{"compound": "Ru3LaB2", "space_group": "P6/mmm", "method": "r2SCAN", "shear modulus [GPa]": 103, "Young's modulus [GPa]": 268, "Poisson ratio": 0.30, "density [g/cm³]": 9.46, "hydrostatic bulk modulus [GPa]": 222, "universal anisotropy index": 0.03}
{"compound": "VSnPbCl6", "space_group": "P-31c", "method": "r2SCAN+U+rVV10", "electrons per atom (filled shells, V 3d)": 3.6, "band centre from the valence band top (filled shells, V 3d) [eV]": -1.00, "electrons per atom (filled shells, Cl 3p)": 5.5, "band centre from the valence band top (filled shells, Cl 3p) [eV]": -3.60}
{"compound": "InPtLi2", "space_group": "F-43m", "method": "r2SCAN", "electron phonon coupling lambda": 0.41, "three lowest branches share of lambda [%]": 61, "superconducting temperature [K]": 0.20, "superconducting temperature anisotropic [K]": 0.22, "superconducting temperature by McMillan's formula [K]": 0.26, "superconducting temperature by Allen and Dynes formula [K]": 0.27}
{"compound": "SnRuMn6", "space_group": "Fm-3m", "method": "r2SCAN", "volume [Å³/atom]": 15.2}
{"compound": "IrSF", "space_group": "P3m1", "system": "negative charge carriers (e⁻)", "method": "HSE06 + SOC", "Seebeck coefficient at 900 K (doping 1e+18 per cm³) [μV/K]": -790, "Seebeck coefficient at 900 K (doping 1e+19 per cm³) [μV/K]": -591, "Seebeck coefficient at 900 K (doping 1e+20 per cm³) [μV/K]": -394, "Seebeck coefficient at 900 K (doping 1e+21 per cm³) [μV/K]": -201}
{"compound": "InNi4Se8", "space_group": "F-43m", "method": "HSE06", "theoretical gap of one spin [eV]": 1.43}
{"compound": "monoclinic hafnia", "system": "defect pair of an interstitial F atom and an Y substitutional on Hf", "method": "HSE06", "remark": "Y_Hf–F_i can rearrange into a lower defect", "net spin moment (charge -2) [μB]": 0}
{"compound": "BaCa2F8", "space_group": "C2/m", "method": "HSE06", "theoretical band gap [eV]": 2.84}
{"compound": "In5CrCa", "space_group": "P4/mmm", "method": "r2SCAN", "resistivity times mean free path along worst axis [×10⁻¹⁶ Ω m²]": 18.3, "spin polarisation of current [%]": -4}
{"compound": "Sn7S2Se2Te3", "space_group": "R-3m", "method": "PBEsol", "formation energy [eV/atom]": -0.37}
{"compound": "RhLaC2", "space_group": "P41", "system": "holes", "method": "HSE06 + SOC", "Seebeck coefficient at 600 K (doping 1e+18 per cm³) [μV/K]": 63, "Seebeck coefficient at 600 K (doping 1e+19 per cm³) [μV/K]": 108, "Seebeck coefficient at 600 K (doping 1e+20 per cm³) [μV/K]": 220, "Seebeck coefficient at 600 K (doping 1e+21 per cm³) [μV/K]": 69}
{"compound": "MnCu3O6", "space_group": "P21/c", "method": "r2SCAN+U", "field gradient Vzz (Mn) [×10²¹ V/m²]": 4.99, "field gradient's asymmetry (Mn)": 0.95, "quadrupole coupling size (Mn) [MHz]": 39.8, "highest NQR line (Mn) [MHz]": 10.6}
{"compound": "Sn2V2S7Se", "space_group": "P3m1", "system": "pressure: 1 GPa", "method": "rVV10", "spin polarisation near the Fermi level [%]": 80.60, "largest spin moment on one atom [μB]": 1.152}
{"compound": "tin(II) oxide carbodiimide", "space_group": "Pccn", "system": "antisite O on the N sublattice", "method": "r2SCAN with HSE06 band edges", "transition level above valence band (+1/-1) [eV]": 1.41, "transition level below conduction band (+1/-1) [eV]": 0.59}
{"compound": "SnO2", "space_group": "P-3m1", "system": "sheet, 2 layers", "method": "LDA", "mean electron effective mass [m_e]": 0.30}
{"compound": "lead chlorophosphate", "space_group": "P63/m", "method": "r2SCAN shifted to the HSE06 gap", "refractive index at long wavelengths": 2.00, "electronic permittivity": 4.01, "refractive index at 589 nm": 2.05, "birefringence at long wavelengths": 0.002, "birefringence at 589 nm": 0.002, "Abbe number": 32, "expt.": "refractive index 2.06 (pyromorphite, at 589 nm), size of the birefringence 0.008 (pyromorphite, single crystal, at 589 nm)"}
{"compound": "Fd-3m LuIr2(100) on I4/mmm Sr2TiO4(001)", "method": "r2SCAN+rVV10 with HSE06 band edges", "remark": "this method failed a lab check: a barrier's change between two metals on one substrate", "electron barrier [eV]": 0.17, "hole barrier [eV]": 3.36}
{"compound": "Ir6RuW5", "space_group": "Immm", "method": "r2SCAN", "mean Bader basin volume (W) [Å³]": 12.9, "mean Bader basin volume (Ru) [Å³]": 13.7, "mean Bader basin volume (Ir) [Å³]": 16.4}
{"compound": "ScMn2Li3Se6", "space_group": "C2/m", "method": "r2SCAN", "volume [Å³/atom]": 19.5}
{"compound": "Ba6Y2Al4O15", "space_group": "C2", "method": "HSE06", "theoretical least direct gap [eV]": 5.63}
{"compound": "Cs2BiTe2I", "space_group": "P-3m1", "method": "HSE06", "theoretical band gap [eV]": 1.53}
{"compound": "AcY2Na3S6", "space_group": "C2/m", "method": "r2SCAN", "electrons per atom (filled shells, Y 4d)": 1.7, "electrons per atom (filled shells, Ac 6d)": 1.8, "electrons per atom (filled shells, Ac 5f)": 0.5, "band centre from the valence band top (filled shells, Ac 5f) [eV]": -2.18, "electrons per atom (filled shells, S 3p)": 4.9, "band centre from the valence band top (filled shells, S 3p) [eV]": -1.27}
{"compound": "Mg4YLa5", "space_group": "P4/mmm", "method": "r2SCAN", "log moment slope with log volume": 2.41, "hydrostatic bulk modulus [GPa]": 33.4}
{"compound": "Al2SiSe", "space_group": "I-42d", "method": "r2SCAN", "electron Frohlich coupling": 0.342, "electron polaron binding [meV]": 14, "electron polaron mass [m_e]": 0.49, "hole Frohlich coupling": 0.411, "hole polaron binding [meV]": 17, "hole polaron mass [m_e]": 0.62}